| compound | space group | method | nearest neighbours (Cu–Se) [Å] | nearest neighbours (Mn–Se) [Å] | nearest neighbours (Sr–Se) [Å] |
|---|---|---|---|---|---|
| SrCuMnSe3 | P21/m | r2SCAN | 2.43 | 2.55 | 3.11 |